Calculations on Cd2Zn4S2TeSe3 in Cm, no. 8 with PET-MAD-S 1.6 (machine-learned potential) yield a cell volume V of 587.7 Å³, a number of atoms in the cell of 24 and a volume per atom of 24.49 Å³. With DFT-r2SCAN, we obtain for ScSbO4 in I4_1md, no. 109 a unit cell volume (24 atoms) of 284.4 Å³. Calculations on stannite Cu2ZnSiS4 in I-42m with DFT (LDA) yield a unit cell volume (16 atoms) of 273.2 Å³. Calculations on Ba23SnMo8O48 in P1, no. 1 with r2SCANh yield a unit cell volume (80 atoms) of 1319 Å³ and a volume per atom of 16.49 Å³. Calculations on AgZn2GaSe4 in I-42m, no. 121 with DFT-r2SCAN yield a conventional cell volume (Z = 2) of 380.2 Å³. Calculations on InNiSb in F-43m with DFT-HSE06 yield a volume of the unit cell of 238.4 Å³, a number of atoms in the cell of 12 and a volume per atom of 19.86 Å³. With rVV10, we obtain for TaSnSSe3 in P3m1, no. 156 a unit cell volume (Z = 1) of 145.5 Å³. With PET-OMAD-S (machine-learned potential), we obtain for CaZn3Se4 in Amm2, no. 38 a volume of the conventional unit cell of 420.5 Å³ and a number of atoms in the cell of 16. With PBEsol+SOC, we obtain for LaB6 in Pm-3m a cell volume of 70.43 Å³ and a number of atoms in the cell of 7. With DFT-HSE06, we obtain for Nb3ZnPt4 in I4/mmm, no. 139 a cell volume V of 251.0 Å³ and a number of atoms in the cell of 16. Calculations on RhPdZnAl in P4mm, no. 99 with MACE-MPA-0 (machine-learned potential) yield a unit-cell volume of 55.99 Å³, a number of atoms in the cell of 4 and a volume per atom of 14.00 Å³. With DFT-PBEsol, we obtain for AgInV2O6 in P4/mmm, no. 123 a volume of the unit cell (10 atoms) of 106.7 Å³ and a volume per atom of 10.67 Å³. Calculations on SnGe2Te3 in Immm with DFT-PBE yield a unit cell volume of 349.3 Å³ and a number of formula units Z of 2. Calculations on Zr3TiBi2 in Immm, no. 71 with DFT-r2SCAN yield a volume of the unit cell of 275.2 Å³ and a number of formula units Z of 2. Calculations on NbOTe in Cmmm, no. 65 with MACE-MPA-0 (machine-learned potential) yield a unit cell volume of 227.0 Å³, a number of atoms in the cell of 12 and a volume per atom of 18.92 Å³. Calculations on WSbAsO6 in Amm2, no. 38 with DFT-HSE06 yield a unit cell volume of 507.6 Å³ and a number of formula units Z of 4. Calculations on Mg7Mn5V4O16 in P-4m2, no. 115 with r2SCAN+U yield a unit-cell volume (32 atoms) of 321.9 Å³. With PET-OMat-S (machine-learned potential), we obtain for YCr2Ga2 in I4/mmm, no. 139 a unit cell volume (10 atoms) of 168.3 Å³. Calculations on ZnSiO3 in Pnma, no. 62 with DFT-PBEsol yield a volume of the unit cell of 166.4 Å³ and a number of atoms in the cell of 20. With DFT-r2SCAN, we obtain for Sc2NiZn in Amm2 a unit cell volume of 141.4 Å³ and a number of formula units Z of 2. With PET-OMat-S (machine-learned potential), we obtain for Hf3SnO8 in Immm, no. 71 a volume of the conventional unit cell (24 atoms) of 304.8 Å³. Calculations on TaRuFeZn in F-43m, no. 216 with LAK (remark: doubtful) yield a unit cell volume of 237.5 Å³ and a number of atoms in the cell of 16. Calculations on ZrSnS3Se in Pm, no. 6 with rev-vdW-DF2 yield a volume of the conventional unit cell of 142.5 Å³ and a number of atoms in the cell of 6. Calculations on In2PAs in P-4m2 with DFT-r2SCAN yield a unit cell volume of 108.3 Å³, a number of atoms in the cell of 4 and a volume per atom of 27.08 Å³. With r2SCAN+rVV10, we obtain for ZrRuF8 in P-1, no. 2 a cell volume V of 524.8 Å³ and a number of atoms in the cell of 40. With DFT-HSE06, we obtain for AuAsO4 in I-4, no. 82 a unit-cell volume (12 atoms) of 166.3 Å³ and a volume per atom of 13.86 Å³. Calculations on HfMo8Al in C2/m with DFT-r2SCAN yield a unit cell volume of 320.0 Å³, a number of formula units Z of 2 and a volume per atom of 16.00 Å³. Calculations on RhSn in P6/mmm, no. 191 with DFT-r2SCAN yield a cell volume V (6 atoms) of 116.4 Å³ and a volume per atom of 19.40 Å³. With DFT-PBEsol, we obtain for Ba2AgCuO4 in P4/mmm a unit cell volume of 124.1 Å³ and a number of formula units Z of 1. With DFT-PBEsol, we obtain for Mg2PtSi in P63/mmc a cell volume V (Z = 2) of 133.9 Å³. With DFT-r2SCAN, we obtain for PbHgSSe in Pmm2, no. 25 a unit-cell volume (4 atoms) of 130.3 Å³ and a volume per atom of 32.56 Å³. Calculations on ZrP2O6F2 in P-3m1, no. 164 with HSE06+D3(BJ) yield a unit cell volume (Z = 1) of 150.5 Å³.